CdZr2N (R-3m) / PBEsol / Debye temperature derived from elastic moduli 385.0 K